crystal & space group & method & remark & result \\
\hline
SrCF & C2/m & PBEsol & - & unit-cell volume (Z = 4) 207.1 Å³ \\
Si2BAs & I-42d & r2SCAN & - & unit-cell volume (Z = 4) 259.5 Å³ \\
CaRaBaSO6 & F-43m & PET-MAD-S 1.6 (machine-learned potential) & - & unit-cell volume 522.2 Å³; number of atoms in the cell 40 \\
BiCo5O12 & C2/m & PBE+D3(BJ) & - & unit-cell volume 387.5 Å³; number of formula units Z 2 \\
SnSi3O8 & P2/m & PET-OMat-S (machine-learned potential) & - & unit-cell volume 109.1 Å³; number of atoms in the cell 12 \\
InTm2Te & Cmcm & r²SCAN+rVV10 & - & unit-cell volume (16 atoms) 429.9 Å³ \\
ZnCu2SiS3Te & Cm & PET-OMat-S (machine-learned potential) & - & unit-cell volume (16 atoms) 324.4 Å³ \\
Pb2Ru3La & P6/mmm & PET-OMat-S (machine-learned potential) & - & unit-cell volume (Z = 1) 128.1 Å³ \\
UCrTl2S4 & P2/m & r2SCAN & - & unit-cell volume 193.7 Å³; number of atoms in the cell 8 \\
BiZn4Cr3P8O28 & P1 & r²SCAN+U & - & unit-cell volume 505.6 Å³; number of atoms in the cell 44 \\
VTaSi2 & Pmmm & PBE & - & unit-cell volume 57.73 Å³; number of formula units Z 1 \\
CuNb2O6 (copper niobate) & P2_1/c & r²SCAN+U & - & unit-cell volume 207.4 Å³; number of formula units Z 2 \\
MgCaSrAs2 & Cmc2_1 & r²SCAN+rVV10 & - & unit-cell volume 525.6 Å³; number of atoms in the cell 20 \\
Ga2Y & P6/mmm & WC & - & unit-cell volume 60.97 Å³; number of formula units Z 1 \\
Cu4LaLiGe4 & P4mm & PBEsol & - & unit-cell volume (Z = 1) 169.8 Å³ \\
t-selenium & - & r²SCAN+D3(BJ) & - & unit-cell volume 81.02 Å³; number of atoms in the cell 3 \\
MgSnF6 (magnesium hexafluorostannate) & Fm-3m & PET-MAD-S 1.6 (machine-learned potential) & - & unit-cell volume 489.6 Å³; number of atoms in the cell 32 \\
Co2GeSi & P2_1/m & PBE & doubtful & unit-cell volume 100.3 Å³; number of formula units Z 2 \\
Al2PtPdLa4 & Pmm2 & r2SCAN & - & unit-cell volume (Z = 1) 218.2 Å³; volume per atom 27.27 Å³ \\
MgDyCsCl6 & P312 & r²SCAN+rVV10 & - & unit-cell volume 296.1 Å³; number of atoms in the cell 9 \\
IrZrP & Pnma & r2SCAN & - & unit-cell volume (Z = 4) 184.4 Å³ \\
Mg8Ga2Sn & C2/m & r2SCAN & - & unit-cell volume 468.4 Å³; number of atoms in the cell 22 \\
Os2Mg3P2 & Cmcm & r2SCAN & - & unit-cell volume (28 atoms) 452.5 Å³ \\
ZnCa5O6 & C2/m & r2SCAN & - & unit-cell volume (24 atoms) 313.2 Å³ \\
InGa3Al4P8 & R3m & GFN1-xTB (tight binding) & - & unit-cell volume (hexagonal axes) 1068 Å³; number of formula units Z 3 \\
CuPt-ordered GaP0.5As0.5 & R3m & PET-OMAD-S (machine-learned potential) & - & unit-cell volume (hexagonal axes, 12 atoms) 256.5 Å³; volume per atom 21.38 Å³ \\
LuSi & Cmcm & PBE & - & unit-cell volume (8 atoms) 160.2 Å³ \\
Heusler Mn2VGa & Fm-3m & r²SCAN+D3 & - & unit-cell volume (16 atoms) 217.0 Å³ \\
Ga2InP2As & I-4m2 & PBEsol & - & unit-cell volume (12 atoms) 271.5 Å³; volume per atom 22.63 Å³ \\
Mn3Zn10 & Fmm2 & r2SCAN & - & unit-cell volume (Z = 8) 1481 Å³ \\
Mn2Al3Si2 & I4/mmm & r2SCAN & - & unit-cell volume (Z = 2) 174.0 Å³ \\
Pt5Pd4Fe & Cmmm & r2SCAN & - & unit-cell volume 298.0 Å³; number of atoms in the cell 20 \\